Simulation summary

When Ni1 Si1 V1 (space group C2/m) (in the TaNiSi lattice) is calculated with r²SCAN, the bulk resistivity at room temperature is 70.4 μΩ·cm.

When Al3 Nb2 (space group Fdd2) is calculated with r²SCAN, the bulk resistivity at room temperature is 63.3 μΩ·cm.